Calculated properties

Q: What does DFT-HSE06 give for Hg2SnGeP4 (I-4)?
A: The unit cell volume is 381.3 Å³ and the number of atoms in the cell is 16.

Q: What does BEEF-vdW give for RhIn2 (I4/mcm)?
A: The unit cell volume (Z = 4) is 251.1 Å³ and the volume per atom is 20.93 Å³.

Q: What does DFT-PBE give for Pt2Al3 (P-3m1)?
A: The unit cell volume (5 atoms) is 81.76 Å³.

Q: What does DFT-r2SCAN give for Mo3Zn (Pm-3n)?
A: The unit cell volume is 119.7 Å³ and the number of atoms in the cell is 8.